{"formula": "SrCaZrTiO6", "sg": "Pmm2", "xc": "MACE-MPA-0 (machine-learned potential)", "unit cell volume [Å³]": 138.8, "number of formula units Z": 1}
{"formula": "monoclinic Cl8 Mn5", "sg": "C2/m", "xc": "r2SCAN+U+rVV10", "unit cell volume (Z = 2) [Å³]": 589.2}
{"formula": "hexagonal In1 S1", "sg": "P6̄m2", "xc": "PBE+D3(BJ)", "unit cell volume (8 atoms) [Å³]": 207.6}
{"formula": "tetragonal Li2 Pb1 Pt1 Sr1", "sg": "I4mm", "xc": "HSE", "cell volume [Å³]": 232.2, "number of atoms in the cell": 10}
{"formula": "orthorhombic Al1 Cu4 P2", "sg": "Amm2", "xc": "r2SCAN+rVV10", "unit cell volume [Å³]": 205.8, "number of formula units Z": 2, "volume per atom [Å³]": 14.70}
{"formula": "trigonal Er1 O8 Rb3 V2", "sg": "P3̄m1", "xc": "GGA-PBEsol", "remark": "not the ground state", "volume of the unit cell [Å³]": 239.0, "number of atoms in the cell": 14, "volume per atom [Å³]": 17.07}
{"formula": "hexagonal Bi2 Re3 S3", "sg": "P6̄2m", "xc": "PET-OMAD-S (machine-learned potential)", "volume of the unit cell (8 atoms) [Å³]": 152.3}
{"formula": "triclinic O13 P4 Pb3", "sg": "P1̄", "xc": "r²SCAN", "conventional cell volume (Z = 2) [Å³]": 556.0}
{"formula": "hexagonal F1 I1 Sr1", "sg": "P6₃/mmc", "xc": "GGA-PBEsol", "unit cell volume (6 atoms) [Å³]": 151.8}
{"formula": "monoclinic Hf1 O8 W2", "sg": "C2/m", "xc": "optB86b-vdW", "unit-cell volume [Å³]": 323.0, "number of atoms in the cell": 22}
{"formula": "tetragonal As1 K3 Rh1", "sg": "P4/nmm", "xc": "r²SCAN", "cell volume V [Å³]": 436.8, "number of atoms in the cell": 10}
{"formula": "monoclinic N4 Y1 Zr4", "sg": "C2/m", "xc": "r²SCAN", "cell volume [Å³]": 251.8, "number of atoms in the cell": 18, "volume per atom [Å³]": 13.99}
{"formula": "triclinic As1 Ba1 Cu1 O1 Sr1", "sg": "P1̄", "xc": "r2SCAN+D4", "unit cell volume [Å³]": 454.5, "number of atoms in the cell": 20, "volume per atom [Å³]": 22.72}
{"formula": "A-type Y₂O₃", "xc": "GGA-PBEsol", "cell volume V (Z = 1) [Å³]": 66.25}
{"formula": "tetragonal Sc5 Se4 Si1", "sg": "I4/m", "xc": "PET-MAD-S 1.6 (machine-learned potential)", "cell volume [Å³]": 410.5, "number of formula units Z": 2}
{"formula": "rhombohedral Ce1 O4 Tm2", "sg": "R3̄m", "xc": "r2SCAN+U", "volume of the unit cell (hexagonal axes) [Å³]": 290.0, "number of formula units Z": 3}